Simulation summary

Ti6CoTe2 (space group P-62m); DFT-r2SCAN; total magnetic moment per formula unit 0.00 μB
Zr3PbO (space group #63); DFT-r2SCAN; total magnetic moment 0.00 μB/formula unit
K3GdF6 (space group #14); rVV10; magnetic moment 7.0 μB/formula unit
Ti6WO12 (space group #148); DFT-HSE06 (remark: another spin order may be lower); magnetic moment 6.00 μB/formula unit
TiV3O6 (space group #146); DFT-r2SCAN (remark: other calculations of this phase find no net moment); magnetic moment 1.49 μB per formula unit
Ti2Mn3Sb (space group #164); revTPSS; magnetic moment per formula unit 2.00 μB
KVB2O6 (space group #8); DFT-r2SCAN; magnetic moment 0.00 μB/formula unit
FePt8 (space group I4/mmm); DFT-PBEsol; magnetic moment 4.92 μB/formula unit
CrMnPAs (space group #156); DFT-PBEsol (remark: another spin order may be lower); total spin moment 3.70 μB per formula unit
Rb2ReCl6 (space group #225); DFT-HSE06 (remark: other calculations of this phase find no net moment); total spin moment 3.00 μB/formula unit
NiRhGe (space group Pnma); DFT-r2SCAN; magnetic moment 0.00 μB/formula unit
CsK2Cr2F9 (space group #190); DFT-r2SCAN; magnetic moment 0.00 μB/formula unit
AgCd2GaS4 (space group #121); DFT-HSE06; total magnetization 0.00 μB per formula unit
Co2Sn13 (space group #2); DFT-r2SCAN; M_tot per f.u. 0.00 μB
Rb2AgBSe4 (space group #2); r2SCAN+rVV10; net magnetic moment 0.00 μB/formula unit
GdNiAs (space group #194); DFT-PBE; magnetic moment 7.09 μB/formula unit
Li5AgS3 (space group #44); r2SCAN+rVV10; net magnetic moment 0.00 μB/formula unit
PbNiF6 (space group #148); r2SCAN+U; magnetic moment 0.00 μB/formula unit
TlCoBiCl6 (space group #149); r2SCAN+rVV10; magnetic moment per formula unit 3.00 μB
KCrF3 (space group #12); vdW-DF-cx+U (remark: other calculations of this phase find no net moment); magnetic moment 4.0 μB per formula unit
GdCu2 (space group #227); PBEsol+SOC (remark: another spin order may be lower); net moment 7.28 μB/formula unit
In6CrO12 (space group #148); DFT-r2SCAN; net magnetic moment 0.00 μB per formula unit
Tb2Ni2PbSb (space group #115); DFT-r2SCAN (remark: 4f moments left out); M_tot per f.u. 0.00 μB
double perovskite La2MnCrO6; r2SCAN+U; total spin moment per formula unit 0.00 μB